Simulation summary

crystal & symmetry & theory & result \\
\hline
C4 V1 W3 & Cmm2 & PBEsol+DMFT & electronic heat capacity coefficient γ 8.344 mJ/(mol K²) \\
Al2 B2 Co5 Si1 & P4/mbm & DFT (r2SCAN) & energy above hull 13 meV/atom; cohesive energy 5.20 eV/atom; states at Fermi level 0.31 per eV per atom; unenhanced Sommerfeld coefficient 7.2 mJ/(mol K²); density 6.78 g/cm³ \\
Mo1 Ru1 V2 & P4/mmm & PET-OMAD-S (machine-learned potential) & entropy at 298.15 K 105.76 J/(mol K) \\
AgZnGaSe3 & Cm & r2SCAN+rVV10 & isochoric heat capacity (50 K) 57.0 J/(mol K); isochoric heat capacity (100 K) 103.2 J/(mol K); isochoric heat capacity (200 K) 134.4 J/(mol K); isochoric heat capacity (298 K) 142.2 J/(mol K); isochoric heat capacity (600 K) 147.6 J/(mol K); isochoric heat capacity (1000 K) 148.8 J/(mol K) \\